Simulation summary

r²SCAN gives Fr6Te2SeS [P3, #143] a unit cell volume (10 atoms) of 504.6 Å³ and a volume per atom of 50.46 Å³.
GGA-PBEsol predicts that Al2Ga2NAs3 [Cm, #8] has a cell volume V of 306.3 Å³ and a number of formula units Z of 2.
HSE predicts that FrNb3O8 [R-3c, #167] has a volume of the unit cell (hexagonal axes) of 2801 Å³, a number of formula units Z of 12 and a volume per atom of 19.45 Å³.
GGA-PBEsol gives ScAl3Te6 [R3, #146] a volume of the unit cell (hexagonal axes) of 809.1 Å³, a number of atoms in the cell of 30 and a volume per atom of 26.97 Å³.
GGA-PBE gives BaLaSb3 [Fmmm, #69] a volume of the unit cell of 1399 Å³ and a number of formula units Z of 8.
r²SCAN gives CrCoAs [P-62m] a unit-cell volume of 119.6 Å³ and a number of atoms in the cell of 9.
r²SCAN gives Zr2NiIr [Amm2, #38] a unit cell volume of 140.7 Å³ and a number of atoms in the cell of 8.
r²SCAN predicts that TaTiN2 [Pmma, #51] has a cell volume V (Z = 2) of 82.59 Å³.
MACE-MPA-0 (machine-learned potential) gives Sr2BiNbO6 [Pmm2, #25] a unit cell volume (Z = 1) of 175.3 Å³.
GGA-PBEsol gives TaW2MoP4 [Amm2, #38] a volume of the conventional unit cell of 232.5 Å³ and a number of formula units Z of 2.
GGA-PBEsol gives triclinic CuWO4 a cell volume of 133.1 Å³, a number of atoms in the cell of 12 and a volume per atom of 11.09 Å³.
r²SCAN gives YMn2Se4 [Cmcm, #63] a unit cell volume of 616.0 Å³, a number of atoms in the cell of 28 and a volume per atom of 22.00 Å³.